tetragonal AlFe6Ge [P4/mmm], (112) facet / PET-MAD / MLIP molecular adsorption energy of H2O (MLIP-relaxed structures) -0.41 eV